* InP3 (R-3m), hole transport: HSE06 with spin–orbit coupling maximum PF/τ at 300 K 5.9 ×10¹⁰ W/(m K² s), maximum PF/τ at 600 K 17 ×10¹⁰ W/(m K² s), maximum PF/τ at 900 K 28 ×10¹⁰ W/(m K² s)
* Ga2RaO4 (P6322): DFT (r2SCAN) formation enthalpy -2.40 eV atom⁻¹
* Zn4MgS5 (R-3m): DFT-PBEsol lowest zone-centre optic mode frequency (negative when imaginary) -109.1 cm-1
* Cr2PdS4 (Fd-3m): DFT (r2SCAN) absorption cross section per particle volume (C_abs/V) for a small sphere immersed in water, 400 to 700 nm 12 μm²/μm³, absorption cross section per particle volume (C_abs/V) for a small sphere immersed in water, 700 to 1350 nm 13 μm²/μm³
* MoNbSeTe3 (P3m1), on the lattice of MoVSeTe3: SOGGA density of states within about 0.4 eV of the Fermi energy 0.559 states/eV per atom, largest on-site spin moment 0.004 μ_B
* Li4SrSb2 (R-3m): DFT-PBEsol C13 9.46 GPa, C33 67.01 GPa, C44 20.26 GPa, Voigt-Reuss-Hill Poisson ratio ν_VRH 0.173, speed of sound (longitudinal, polycrystalline) 4.240 km s⁻¹, S-wave velocity of the polycrystalline material 2.666 km s⁻¹
* ScP5 (P21/m): r²SCAN with spin–orbit coupling Eg (r2SCAN+SOC) 0.44 eV
* ZnMg3CsP3 (Pmm2): DFT (r2SCAN) unsigned quadrupole coupling constant (QCC) of Zn 25.7 MHz, max. NQR freq. (Zn) 7.65 MHz
* GeAtBr (P3m1): r²SCAN with spin–orbit coupling spin-splitting energy ΔE (VB) 100 meV, spin splitting ΔCB 61 meV, conduction-band spin-splitting coefficient α 1.2 eV Å
* BiSe2 (C2/m): r²SCAN+rVV10 nearest-neighbour spacing d(Se–Se) 2.37 Å, first-neighbor distance r(Bi–Se) 2.70 Å
* RhCoZr2 (P4/mmm): DFT (LDA) theoretical energy gap 0.00 eV
* HgRuBa2O6 (Fm-3m): MACE-MPA-0 (machine-learned potential) average volume per atom 15.4 Å3/atom